First-principles data

| Formula | Symmetry | Theory | Result |
|---|---|---|---|
| CoCu2 | P-62m, no. 189 | HSE06 hybrid DFT | volume of the conventional unit cell (9 atoms) 111.6 Å³; volume per atom 12.40 Å³ |
| YZr2Zn2 | Cmcm, no. 63 | r2SCAN meta-GGA | volume of the conventional unit cell 417.4 Å³; number of atoms in the cell 20 |
| zinc metasilicate | C2/m, no. 12 | rigid-ion Morse (force field) | volume of the conventional unit cell 191.8 Å³; number of atoms in the cell 20 |
| Cs2ScAgF6 | Fm-3m, no. 225 | PET-MAD-S 1.6 (machine-learned potential) | volume of the conventional unit cell (Z = 4) 724.3 Å³ |
| CuAu-ordered Ga2PAs | P-4m2 | DFT-LDA | volume of the conventional unit cell 83.67 Å³; number of formula units Z 1 |
| NdAlGe | I41md | rVV10 | volume of the conventional unit cell 274.1 Å³; number of atoms in the cell 12 |
| La2NiPd3Al2 | P3m1, no. 156 | r2SCAN meta-GGA | volume of the conventional unit cell (8 atoms) 162.3 Å³ |
| Rb4AtBr3 | Cmmm, no. 65 | r2SCAN+rVV10 | volume of the conventional unit cell 689.4 Å³; number of formula units Z 2 |
| HgBi2 | P-3m1, no. 164 | r2SCAN+rVV10 | volume of the conventional unit cell 96.18 Å³; number of atoms in the cell 3 |
| Al2PN | P4/mmm, no. 123 | DFT-LDA | volume of the conventional unit cell 48.49 Å³; number of atoms in the cell 4; volume per atom 12.12 Å³ |
| LiAs3O4Cl2 | P1, no. 1 | r2SCAN+rVV10 | volume of the conventional unit cell (20 atoms) 320.6 Å³ |
| MgAgZn2 | I4/mmm, no. 139 | BEEF-vdW | volume of the conventional unit cell (Z = 2) 139.1 Å³; volume per atom 17.39 Å³ |
| rock-salt GaP | Fm-3m | r2SCAN+SOC | volume of the conventional unit cell 134.0 Å³; number of formula units Z 4; volume per atom 16.75 Å³ |
| MnRh4Zn2Ge | P4/mmm, no. 123 | r2SCAN meta-GGA | volume of the conventional unit cell (Z = 1) 108.0 Å³; volume per atom 13.50 Å³ |
| WMoSi4 | Cmme, no. 67 | DFT (PBEsol) | volume of the conventional unit cell 319.6 Å³; number of formula units Z 4 |
| Cs18Ti4O17 | P-1, no. 2 | r2SCAN meta-GGA | volume of the conventional unit cell 2016 Å³; number of formula units Z 2 |